compound, symmetry, theory, result
orthorhombic Mn2Pd8Te, "Immm, orthorhombic", r2SCAN, Te 5p orbital occupancy per atom 3.9; occupied Te 5p band centre relative to E_F -5.44 eV
orthorhombic RbPtNpS3, "Cmcm, orthorhombic", r2SCAN+rVV10, Rb 4p orbital occupancy per atom 6.0; occupied Rb 4p band centre relative to E_F -11.03 eV; Pt 5d orbital occupancy per atom 8.7; occupied Pt 5d band centre relative to E_F -3.27 eV; Np 6d orbital occupancy per atom 2.5; Np 5f orbital occupancy per atom 4.0
tetragonal LaSb, "P4/mmm, tetragonal", r2SCAN+rVV10, La 5d orbital occupancy per atom 2.1; La 4f orbital occupancy per atom 0.2; occupied La 4f band centre relative to E_F -1.61 eV; Sb 5s orbital occupancy per atom 1.6; occupied Sb 5s band centre relative to E_F -9.24 eV; Sb 5p orbital occupancy per atom 3.5
cubic AuGaSn, "F-43m, cubic", r2SCAN, Sn 5s orbital occupancy per atom 1.5; occupied Sn 5s band centre relative to E_F -7.34 eV; Sn 5p orbital occupancy per atom 2.5; occupied Sn 5p band centre relative to E_F -3.86 eV
tetragonal Ba2FeO3F, "P4/nmm, tetragonal", r2SCAN+U, Ba 5p orbital occupancy per atom 5.9; DOS-weighted average of E − E_VBM over occupied Ba 5p states -11.04 eV; Fe 3d orbital occupancy per atom 5.8; DOS-weighted average of E − E_VBM over occupied Fe 3d states -5.22 eV; O 2p orbital occupancy per atom 5.3; DOS-weighted average of E − E_VBM over occupied O 2p states -1.90 eV
YbF3, Pnma, r2SCAN, Yb 5d orbital occupancy per atom 0.9; DOS-weighted average of E − E_VBM over occupied Yb 5d states -3.80 eV; Yb 4f orbital occupancy per atom 13; DOS-weighted average of E − E_VBM over occupied Yb 4f states -1.12 eV; F 2p orbital occupancy per atom 5.6; DOS-weighted average of E − E_VBM over occupied F 2p states -2.90 eV
tetragonal La6AgSn, "I4/mmm, tetragonal", r2SCAN, Sn 5s orbital occupancy per atom 1.3; occupied Sn 5s band centre relative to E_F -7.31 eV; Sn 5p orbital occupancy per atom 2.7; occupied Sn 5p band centre relative to E_F -2.04 eV
orthorhombic YAg6Sn6, "Immm, orthorhombic", r2SCAN, Y 4d orbital occupancy per atom 2.2; occupied Y 4d band centre relative to E_F -2.49 eV; Ag 4d orbital occupancy per atom 9.8; occupied Ag 4d band centre relative to E_F -5.46 eV; Sn 5s orbital occupancy per atom 1.6; occupied Sn 5s band centre relative to E_F -7.43 eV
trigonal Co2PtTe6, "P-31m, trigonal", r2SCAN+rVV10, Te 5p orbital occupancy per atom 4.1; occupied Te 5p band centre relative to E_F -3.41 eV
Cu2HgI3Cl, Cm, r2SCAN+rVV10, Cl 3p orbital occupancy per atom 5.6; DOS-weighted average of E − E_VBM over occupied Cl 3p states -4.16 eV
monoclinic Ca2Pd2Ag, "C2/c, monoclinic", r2SCAN, Pd 4d orbital occupancy per atom 9.6; occupied Pd 4d band centre relative to E_F -2.72 eV; Ag 4d orbital occupancy per atom 9.9; occupied Ag 4d band centre relative to E_F -4.97 eV
monoclinic Ag3Zn7Ga2, "P2/m, monoclinic", r2SCAN, Ag 4d orbital occupancy per atom 9.8; occupied Ag 4d band centre relative to E_F -5.37 eV; Zn 3d orbital occupancy per atom 10; occupied Zn 3d band centre relative to E_F -7.94 eV; Ga 4s orbital occupancy per atom 1.5; occupied Ga 4s band centre relative to E_F -6.42 eV